First-principles data

Ba6Ge2I3Cl (C2/m) by r2SCAN+rVV10 -> convex hull distance ΔE$_{hull}$ 42 meV/atom, cohesion energy 3.76 eV/atom, DOS at E$_F$ 0.13 per eV per atom, band-structure Sommerfeld coefficient γ$_{band}$ 3.6 mJ/(mol K²), density 4.64 g cm⁻³, formation energy E$_f$ calculated with spin–orbit coupling (SOC) -1.495 eV/atom
tetragonal Ta$_2$Nb$_5$Pd (#139) by r2SCAN -> convex hull distance ΔE$_{hull}$ 49 meV/atom, cohesion energy 6.59 eV/atom, DOS at E$_F$ 0.95 per eV per atom, band-structure Sommerfeld coefficient γ$_{band}$ 17.92 mJ/(mol K²), density 11.07 g cm⁻³, formation energy E$_f$ calculated with spin–orbit coupling (SOC) -0.067 eV/atom
tetragonal Zr$_2$CrAg (#129) by PET-OMat, harmonic, on a structure that the potential relaxed and DFT didn't -> edge ratio ν$_{high}$/ν$_{low}$ of the lowest-lying vibrational band gap predicted by an ML potential (1 for a gapless spectrum) 1, MLIP zero-point energy E$_{ZPE}$ 28.2 meV/atom, vibrational entropy at 298 K from a machine-learning potential 141.6 J/(mol K)
orthorhombic Ba$_4$InGa$_3$ (#25) by r2SCAN -> convex hull distance ΔE$_{hull}$ 55 meV/atom, cohesion energy 2.84 eV/atom, DOS at E$_F$ 0.82 per eV per atom, band-structure Sommerfeld coefficient γ$_{band}$ 15.52 mJ/(mol K²), density 4.90 g cm⁻³
monoclinic CuBrCl (#11) by PBEsol+DMFT -> electronic heat capacity coefficient 4.158 mJ/(mol K²)
Rh5Ni3 (I-4m2) by PBEsol+DMFT -> electronic heat capacity coefficient 61.280 mJ/(mol K²)
trigonal Ba$_2$SrSi$_6$O$_{12}$N$_2$ (#147) by r2SCAN -> heat capacity C$_v$ at 50 K 69 J/(mol K), heat capacity C$_v$ at 100 K 161 J/(mol K), heat capacity C$_v$ at 200 K 292 J/(mol K), heat capacity C$_v$ at 298 K 375 J/(mol K), heat capacity C$_v$ at 600 K 497 J/(mol K), heat capacity C$_v$ at 1000 K 543 J/(mol K)
glassy Ni$_{0.54}$Ti$_{0.27}$Hf$_{0.19}$ by r2SCAN (remark: a learned potential made the glass) -> vibrational entropy (300 K) 4.07 k_B per atom, zero-point energy 31.3 meV/atom
monoclinic NdPdScSe$_3$ (#11) by r2SCAN -> convex hull distance ΔE$_{hull}$ 31 meV/atom, DOS at E$_F$ 0.08 per eV per atom, band-structure Sommerfeld coefficient γ$_{band}$ 1.08 mJ/(mol K²), density 6.65 g cm⁻³
tetragonal YCoBN (#129) by PBEsol+DMFT -> electronic heat capacity coefficient 3.096 mJ/(mol K²)
orthorhombic Cu$_2$ZnSnSe$_2$S$_2$ (#42) by r2SCAN, quasi-harmonic to first order, at constant pressure, with the electrons' part, if any -> heat capacity at constant pressure at 300 K (r2SCAN) 188.8 J/(mol K)
hexagonal Pd$_5$Al (#189) by r2SCAN -> convex hull distance ΔE$_{hull}$ 41 meV/atom, cohesion energy 4.44 eV/atom, DOS at E$_F$ 0.68 per eV per atom, band-structure Sommerfeld coefficient γ$_{band}$ 9.60 mJ/(mol K²), density 10.55 g cm⁻³
La3Ni4Ga2 (C2/m) by r2SCAN -> heat capacity C$_v$ at 50 K 101.7 J/(mol K), heat capacity C$_v$ at 100 K 172.8 J/(mol K), heat capacity C$_v$ at 200 K 208.8 J/(mol K), heat capacity C$_v$ at 298 K 216.9 J/(mol K), heat capacity C$_v$ at 600 K 222.3 J/(mol K), heat capacity C$_v$ at 1000 K 224.1 J/(mol K)
AgAuSn2 (P21/m) by r2SCAN -> convex hull distance ΔE$_{hull}$ 90 meV/atom, cohesion energy 3.18 eV/atom, DOS at E$_F$ 0.38 per eV per atom, band-structure Sommerfeld coefficient γ$_{band}$ 3.64 mJ/(mol K²), density 10.11 g cm⁻³, formation energy E$_f$ calculated with spin–orbit coupling (SOC) 0.017 eV/atom
Cu$_6$Sn$_5$ phase by r2SCAN -> volume change on formation from the elements -5.93 %, formation enthalpy -40.8 kJ/mol, formation energy relative to competing phases 9.1 kJ/mol
triclinic Li$_2$ZnW$_2$O$_8$ (#2) by r2SCAN -> phonon entropy at 50 K 16 J/(mol K), phonon entropy at 100 K 57 J/(mol K), phonon entropy at 200 K 153 J/(mol K), phonon entropy at 298 K 239 J/(mol K), phonon entropy at 600 K 429 J/(mol K), phonon entropy at 1000 K 585 J/(mol K)